With r2SCAN+rVV10, we obtain for hexagonal CoNb3S6 [P6322, #182] a cell volume of 343.6 Å³ and a number of atoms in the cell of 20.

Calculations on hexagonal AgAuAl2O4 [P-6m2, #187] with r2SCAN yield a cell volume of 88.56 Å³, a number of formula units Z of 1 and a volume per atom of 11.07 Å³.

With PET-OMAD-S (machine-learned potential), we obtain for Hg5Se2Te3 [I-4m2] a cell volume of 645.6 Å³ and a number of formula units Z of 2.

With LDA, we obtain for rhombohedral LiRhSe2 [R-3m, #166] a cell volume (hexagonal axes, 12 atoms) of 209.1 Å³ and a volume per atom of 17.43 Å³.

Calculations on orthorhombic Ca2(PO4)Cl [Pbcm, #57] with r2SCAN yield a cell volume (32 atoms) of 465.3 Å³.

With r2SCAN, we obtain for L10 VIr a cell volume (Z = 1) of 27.28 Å³.

With LDA, we obtain for rock salt scandium mononitride a cell volume of 87.10 Å³, a number of formula units Z of 4 and a volume per atom of 10.89 Å³.

With PBEsol, we obtain for orthorhombic Sr2ZrSnO6 [Amm2, #38] a cell volume (20 atoms) of 275.0 Å³ and a volume per atom of 13.75 Å³.

Calculations on Pt2Ga2Te5 [P3m1] with r2SCAN+rVV10 yield a cell volume (72 atoms) of 1884 Å³ and a volume per atom of 26.16 Å³.

Calculations on tetragonal Zr2MoAu [P4/mmm, #123] with HSE06 yield a cell volume (Z = 1) of 76.56 Å³ and a volume per atom of 19.14 Å³.

With r2SCAN, we obtain for orthorhombic Ca3As2F4 [Pmm2, #25] a cell volume of 153.7 Å³, a number of formula units Z of 1 and a volume per atom of 17.08 Å³.

With PBEsol, we obtain for orthorhombic Al3BP4 [Amm2, #38] a cell volume of 289.5 Å³ and a number of atoms in the cell of 16.

With PET-OMAD-S (machine-learned potential), we obtain for rhombohedral Li4HgP2 [R-3m, #166] a cell volume (hexagonal axes, 21 atoms) of 387.2 Å³.

Calculations on trigonal ordered Ga0.5Al0.5As [P3m1, #156] with LDA yield a cell volume of 88.75 Å³, a number of atoms in the cell of 4 and a volume per atom of 22.19 Å³.

With r2SCAN, we obtain for monoclinic MgZnGe2O6 [C2/c, #15] a cell volume of 441.4 Å³ and a number of atoms in the cell of 40.

Calculations on hexagonal Sc5GaN6 [P-6m2, #187] with r2SCAN yield a cell volume (Z = 1) of 156.1 Å³ and a volume per atom of 13.01 Å³.